Calculated properties

We ran r2SCAN+rVV10 shifted to the HSE06 gap on thallium bromide (TlBr3) [C2/m] and found that its calculated onset above band gap is 0.16 eV, its onset of direct absorption at 10 per μm is 2.92 eV, its direct absorption at 589 nm is 0.00 per μm and its efficiency of an ideal solar cell 0.5 μm thick by direct absorption is 11.5 %.
When Cl2I2Ta [Immm] is calculated with r2SCAN+rVV10 shifted to the HSE06 gap, the calculated onset above band gap is 0.61 eV, the onset of direct absorption at 10 per μm is 2.99 eV, the direct absorption at 589 nm is 0.44 per μm and the efficiency of an ideal solar cell 0.5 μm thick by direct absorption is 12.3 %.
We ran r2SCAN+rVV10 shifted to the HSE06 gap on Tl2PuCl6 [C2/m] and found that its calculated onset above band gap is 0.11 eV, its onset of direct absorption at 10 per μm is 4.98 eV, its direct absorption at 589 nm is 0.00 per μm and its efficiency of an ideal solar cell 0.5 μm thick by direct absorption is 6.5 %.
We ran r2SCAN+rVV10 shifted to the HSE06 gap on TlEuBr3 [Cmcm] and found that its calculated onset above band gap is 0.14 eV, its onset of direct absorption at 10 per μm is 3.37 eV, its direct absorption at 589 nm is 0.00 per μm and its efficiency of an ideal solar cell 0.5 μm thick by direct absorption is 7.3 %.
We ran r2SCAN shifted to the HSE06 gap on sodium actinium ruthenium hydride (NaAcRuH6) [P3m1] and found that its calculated onset above band gap is 0.51 eV, its onset of direct absorption at 10 per μm is 3.71 eV, its direct absorption at 589 nm is 0.00 per μm and its efficiency of an ideal solar cell 0.5 μm thick by direct absorption is 4.1 %.
When EuKPS4 [P21/m] is calculated with r2SCAN+rVV10 shifted to the HSE06 gap, the calculated onset above band gap is 0.17 eV, the onset of direct absorption at 10 per μm is 2.77 eV, the direct absorption at 589 nm is 0.00 per μm and the efficiency of an ideal solar cell 0.5 μm thick by direct absorption is 15.4 %.
We ran r2SCAN shifted to the HSE06 gap on yttrium manganese nitride (Y2MnN3) [Immm] and found that its calculated onset above band gap is 0.20 eV, its onset of direct absorption at 10 per μm is 1.50 eV, its direct absorption at 589 nm is 17 per μm and its efficiency of an ideal solar cell 0.5 μm thick by direct absorption is 26.7 %.
When Fr2GeP2 [Ibam] is calculated with r2SCAN+rVV10 shifted to the HSE06 gap, the calculated onset above band gap is 0.51 eV, the onset of direct absorption at 10 per μm is 2.63 eV, the direct absorption at 589 nm is 0.00 per μm and the efficiency of an ideal solar cell 0.5 μm thick by direct absorption is 12.8 %.